DFT results

Calculations on CaHfN2 (R-3m) with r2SCAN+rVV10 yield a unit-cell volume (hexagonal axes) of 154.8 Å³ and a number of formula units Z of 3. With r²SCAN, we obtain for cubic NiSrO3 a unit-cell volume of 54.72 Å³, a number of atoms in the cell of 5 and a volume per atom of 10.94 Å³. With PBEsol, we obtain for defect chalcopyrite Al2CdS4 (I-4) a cell volume of 309.5 Å³ and a number of formula units Z of 2. Calculations on Re2La2Ca2O9 (P321) with HSE06 yield a volume of the conventional unit cell (45 atoms) of 626.0 Å³ and a volume per atom of 13.91 Å³. With r²SCAN, we obtain for BaSrZrNbO6 (R-3) a cell volume V (hexagonal axes) of 1756 Å³ and a number of formula units Z of 12. Calculations on orthorhombic GeS with LDA yield a unit-cell volume of 151.0 Å³ and a number of atoms in the cell of 8. Calculations on Zn5La (P6/mmm) with PBEsol yield a volume of the unit cell of 104.5 Å³, a number of atoms in the cell of 6 and a volume per atom of 17.42 Å³. Calculations on MAX-phase Nb2GeC with MS-PBEl yield a unit-cell volume (Z = 2) of 114.1 Å³ and a volume per atom of 14.26 Å³. Calculations on CaPtPb2O6 (Cmmm) with LDA yield a unit cell volume of 280.4 Å³ and a number of atoms in the cell of 20. Calculations on CdMgSSe (P3m1) with r²SCAN yield a conventional cell volume of 102.8 Å³, a number of atoms in the cell of 4 and a volume per atom of 25.70 Å³. Calculations on PbBaC4N4S4 (C2) with r²SCAN yield a conventional cell volume of 571.8 Å³, a number of formula units Z of 2 and a volume per atom of 20.42 Å³. Calculations on LiKS (P4/nmm) with r²SCAN yield a unit cell volume of 129.1 Å³ and a number of formula units Z of 2. With PBEsol, we obtain for Ru4NbY3 (P4/mmm) a unit-cell volume (Z = 1) of 143.9 Å³. With r2SCAN+D3(BJ), we obtain for C10Cl8 (P21/c) a unit cell volume of 650.7 Å³, a number of atoms in the cell of 36 and a volume per atom of 18.07 Å³. Calculations on NiPdSTe (P3m1) with PBEsol yield a unit-cell volume of 68.81 Å³ and a number of atoms in the cell of 4. Calculations on SnCuRhTi (F-43m) with TPSSh yield a unit cell volume of 242.6 Å³ and a number of formula units Z of 4. Calculations on HgMgSe2 (Pmn21) with r2SCAN+rVV10 yield a volume of the unit cell of 219.4 Å³ and a number of formula units Z of 2. With r2SCAN+rVV10, we obtain for LuTe3 (P21/m) a volume of the conventional unit cell (Z = 2) of 252.0 Å³. Calculations on AgLiNaF6 (P-31c) with PET-MAD-S 1.6 (machine-learned potential) yield a unit cell volume (18 atoms) of 230.9 Å³ and a volume per atom of 12.83 Å³. With PBEsol, we obtain for B2PN (Pmc21) a volume of the conventional unit cell of 68.62 Å³ and a number of formula units Z of 2. With LDA, we obtain for MgZn2-type Mg2Ba a cell volume (Z = 4) of 371.1 Å³ and a volume per atom of 30.92 Å³. Calculations on WSTe (P-6m2) with PET-MAD-S 1.6+D3(BJ) (machine-learned potential) yield a conventional cell volume (Z = 2) of 127.5 Å³ and a volume per atom of 21.25 Å³. Calculations on Fe7InN2 (Fm-3m) with HSE06 yield a conventional cell volume of 470.5 Å³, a number of formula units Z of 4 and a volume per atom of 11.76 Å³. Calculations on Hf11N12 (R-3m) with r²SCAN yield a unit cell volume (hexagonal axes, 69 atoms) of 812.8 Å³. With MACE-MPA-0 (machine-learned potential), we obtain for BaAuZn2Pb (I4mm) a unit-cell volume (10 atoms) of 261.6 Å³ and a volume per atom of 26.16 Å³. With r²SCAN, we obtain for Cu3CsP2 (P63/mmc) a cell volume (12 atoms) of 310.4 Å³ and a volume per atom of 25.87 Å³. Calculations on Ba2YInTe5 (Cmc21) with r²SCAN yield a unit-cell volume of 1339 Å³, a number of formula units Z of 4 and a volume per atom of 37.19 Å³. Calculations on Mg3IrO6 (R-3) with r²SCAN yield a unit-cell volume (hexagonal axes) of 649.2 Å³ and a number of atoms in the cell of 60. With PBEsol, we obtain for TaAgS3 (Amm2) a cell volume V of 189.7 Å³ and a number of atoms in the cell of 10. Calculations on InPd3Ca2 (R-3m) with MACE-MPA-0 (machine-learned potential) yield a cell volume V (hexagonal axes, 18 atoms) of 374.8 Å³ and a volume per atom of 20.82 Å³. Calculations on ScGeTe3 (P21/m) with r2SCAN+rVV10 yield a unit-cell volume (Z = 2) of 296.7 Å³. Calculations on FeMn5 (Cm) with MEAM (force field) yield a cell volume of 147.9 Å³ and a number of atoms in the cell of 12.